Calculated properties

[r2SCAN+rVV10] film of GdScO3(001) on Ba2MgWO6(110): work of separation = 1.54 J/m², shortest distance across = 2.10 Å, interface dipole = -0.17 eV